We ran DFT-PBEsol on Zn₂CrTe₃ [Imm2, No. 44] (remark: another spin order may be lower) and found that its magnetic moment per formula unit is 4.00 μB.

We ran r2SCAN-L on U2N2S [P-3m1] (remark: other calculations of this phase find no net moment) and found that its magnetic moment per formula unit is 4.0 μB.